crystal; symmetry; functional; result
AlMgBa2; Cmcm; r²SCAN; "elastic modulus c11 50.5 GPa; elastic modulus c12 10.7 GPa; elastic modulus c13 7.9 GPa; elastic modulus c22 45.2 GPa; elastic modulus c23 14.0 GPa; elastic modulus c33 40.3 GPa"
Ga5CoY; P4/mmm; r²SCAN; "elastic modulus c11 193 GPa; elastic modulus c12 39.6 GPa; elastic modulus c13 54.2 GPa; elastic modulus c33 188 GPa; elastic modulus c44 56.8 GPa; elastic modulus c66 54.1 GPa"
LaZnC; C2/m; r²SCAN; "elastic modulus c11 108 GPa; elastic modulus c12 70.2 GPa; elastic modulus c13 53.3 GPa; elastic modulus c22 94.4 GPa; elastic modulus c23 44.4 GPa; elastic modulus c33 71.7 GPa"
C8H12FeKN8; C2/c; r2SCAN+rVV10; elastic modulus c46 2.2 GPa
tetragonal dimolybdenum nitride; -; r²SCAN; "elastic modulus c11 562 GPa; elastic modulus c12 160 GPa; elastic modulus c13 255 GPa; elastic modulus c33 422 GPa; elastic modulus c44 45.5 GPa; elastic modulus c66 162 GPa"
Ni2CaSb; R-3m; r²SCAN; "elastic modulus c11 193 GPa; elastic modulus c12 83.7 GPa; elastic modulus c13 24.6 GPa; elastic modulus c33 90.5 GPa; elastic modulus c44 16.7 GPa; elastic modulus c14 -2.5 GPa"
Zn4Cu2Pt3; C2/m; r²SCAN; "elastic modulus c44 73.8 GPa; elastic modulus c55 39.8 GPa; elastic modulus c66 70.3 GPa; elastic modulus c15 20.9 GPa; elastic modulus c25 -5.9 GPa; elastic modulus c35 -16.8 GPa"
AlCa2Ge2; C2/m; r²SCAN; "elastic modulus c11 67.3 GPa; elastic modulus c12 42.3 GPa; elastic modulus c13 23.3 GPa; elastic modulus c22 90.4 GPa; elastic modulus c23 27.5 GPa; elastic modulus c33 119 GPa"